Calculated properties

formula; space group; system; method; remark; result
HfMg6S8; #225; electrons; HSE06+SOC; -; "max. power factor/τ (T = 300 K) 25 ×10¹⁰ W/(m K² s); max. power factor/τ (T = 600 K) 46 ×10¹⁰ W/(m K² s); max. power factor/τ (T = 900 K) 61 ×10¹⁰ W/(m K² s)"
InMgPdSc; #216; -; r2SCAN meta-GGA; -; "average Bader volume per Sc atom 11.8 Å³; average Bader volume per Mg atom 6.2 Å³; average Bader volume per Pd atom 28.8 Å³; average Bader volume per In atom 29.7 Å³"
AlV5; #12; -; r2SCAN meta-GGA; -; "calculated density 5.728 g cm⁻³; ⟨dNN⟩ 2.515 Å; a-axis lattice constant 9.202 Å; lattice constant b 3.122 Å; c-axis lattice parameter 5.881 Å; angle β between the conventional lattice vectors a and c 104.8 °"
AgPSr; #194; H(i) center; r2SCAN with HSE06 band edges; further charges may be stable; "transition level (+/-) above Ev 0.05 eV; transition level (+/-) below Ec 0.83 eV"
CaLa2Zn9; #166; -; r2SCAN meta-GGA; -; "lightness in the CIE L*a*b* color space 84; a* value 0.00; CIELAB b* -1; CIELAB chroma C* 1"
Ga4Yb; #139; -; r2SCAN meta-GGA; -; "R(450 nm) 60 %; R(550 nm) 59 %; R(633 nm) 56 %; R(650 nm) 56 %"
C3H6F3O3SSe2; #2; -; r2SCAN+rVV10; -; "average Bader volume per C atom 9.2 Å³; average Bader volume per H atom 5.8 Å³; average Bader volume per O atom 17.6 Å³; average Bader volume per Se atom 24.7 Å³; average Bader volume per S atom 4.9 Å³; average Bader volume per F atom 15.2 Å³"
Bi2MnO9Sr3; #164; -; HSEsol; -; theoretical electronic band gap 0.0 eV
Al2As4Ba2Ca; #12; Al(Ca) center; HSE06 hybrid DFT; -; "donor level (+/0) above Ev 0.82 eV; donor level (+/0) below Ec 0.01 eV"
kappa-Al2O3; -; Be(Al) center, 4a (0.18, 0.35, 0.2); r2SCAN with HSE06 band edges; further charges may be stable; 300 K emission peak width (FWHM) for capture of a CBM electron by the 0 charge state 0.82 eV
CaO3Se; #62; -; r2SCAN meta-GGA; without LO-TO splitting; highest Γ-point phonon frequency 800 cm-1
Al7BN8; Cm; (021) surface; r2SCAN+rVV10; -; specific surface energy 2.4 J/m^2